Calculated properties

Compound; Symmetry; Theory; Result
Pt1 Rh1 Sc2; Fm-3m; DFT-PBE; unit cell volume (16 atoms) 279.0 Å³
S3 Se2 Zn5; Cm; PET-MAD-S 1.6 (machine-learned potential); "cell volume V 416.0 Å³; number of atoms in the cell 20"
C10 La4 Y1; Fmmm; DFT-r2SCAN; conventional cell volume (60 atoms) 991.2 Å³
Cs2 Mg1 S4 Sn1; I-42m; GAM; "unit cell volume 511.0 Å³; number of atoms in the cell 16; volume per atom 31.94 Å³"
Cd1 Mg3 Te4; P-43m; DFT-r2SCAN; "cell volume V 273.1 Å³; number of formula units Z 1"
Mo5 V3; P4/mmm; DFT-HSE06; "unit-cell volume 115.2 Å³; number of atoms in the cell 8"
Dy1 Hg1 Sn1; P-62m; DFT-r2SCAN; cell volume V (9 atoms) 227.4 Å³
Pb5 S1 Te4; R3m; DFT-PBEsol; cell volume (hexagonal axes, 30 atoms) 1252 Å³
C4H2N10O7; Pc; PET-OMAD-S+D3(BJ) (machine-learned potential); "unit cell volume 502.6 Å³; number of atoms in the cell 46; volume per atom 10.93 Å³"
Mo1 Se4 W1; P21/m; DFT (LDA); "cell volume V 241.7 Å³; number of formula units Z 2; volume per atom 20.14 Å³"
PtMgIn; F-43m; MS-PBEl; "unit cell volume 253.6 Å³; number of formula units Z 4"
LiBr; P63/mmc; RPBE+D3; "volume of the unit cell 83.98 Å³; number of formula units Z 2; volume per atom 20.99 Å³"
Ge3 S2 Se2 Sn1; Pmm2; DFT-r2SCAN; unit-cell volume (8 atoms) 186.4 Å³
S5 Se1 Sn2 W1; P3m1; rVV10; "volume of the unit cell 202.1 Å³; number of formula units Z 1"
Mg1 Rh1 Ti1 Tl1; F-43m; DFT-PBEsol; "unit cell volume 267.1 Å³; number of atoms in the cell 16"
Pt3Co4Ge4; P3m1; PET-OMat-S (machine-learned potential); unit cell volume (Z = 1) 156.7 Å³